Calculated properties

Pt3Sc5 (P4/ncc, #130) | r2SCAN | Fermi-level DOS projected onto Sc 3d orbitals (per eV per Sc atom): 0.95 | Fermi-level DOS projected onto Pt 5d orbitals (per eV per Pt atom): 0.12
Re2OCl8 (C2/m, #12) | HSE06 | calculated minimum direct energy gap: 1.21 eV
UAg2Rb3Cl9 (C2/m, #12) | r2SCAN+U | ΔE_hull: 29 meV per atom | crystal density: 3.74 g cm⁻³
Rb2H2Se (C2/c, #15) | r2SCAN+rVV10 | shortest H–H distance: 0.75 Å | distance between the nearest rubidium and hydrogen atoms: 3.23 Å | distance between the nearest rubidium and selenium atoms: 3.43 Å
Rh5Ge3 (Pbam, #55) | r2SCAN (remark: has imaginary modes) | lowest phonon frequency ω_min (imaginary shown as negative): -32 cm⁻¹ | upper limit of the phonon spectrum: 292 cm⁻¹
La5NiPb3 (P63/mcm) | r2SCAN | total spin moment (SOC included): 0.48 μB per formula unit
ZnAl2GeN4 (I-42m), (103) surface | r2SCAN | surface formation energy: 2.7 J m⁻²
SrAgAs (I41md) | HSE06 | calculated E_g: 0.3 eV